DFT results

HfAgCu (P4/nmm, no. 129)
functional: optB86b-vdW
unit-cell volume: 99.70 Å³
number of atoms in the cell: 6

Li2TlAsSe4 (I-42m, no. 121)
functional: MACE-MPA-0 (machine-learned potential)
unit-cell volume: 429.0 Å³
number of formula units Z: 2
volume per atom: 26.81 Å³

K2SiS3 (C2/m, no. 12)
functional: HSE06 hybrid DFT
unit-cell volume: 672.0 Å³
number of formula units Z: 4

K3P (P6_3/mmc, no. 194)
functional: r2SCAN meta-GGA
unit-cell volume (Z = 2): 279.0 Å³